Computed values

Crystal & Space group & Functional & S_vib(50 K) [J/(mol K)] & S_vib(100 K) [J/(mol K)] & S_vib(200 K) [J/(mol K)] & S_vib(298 K) [J/(mol K)] & S_vib(600 K) [J/(mol K)] & S_vib(1000 K) [J/(mol K)] \\
\hline
Na₆CoS₄ & P6₃mc & r2SCAN & 30 & 111 & 254 & 353 & 538 & 676 \\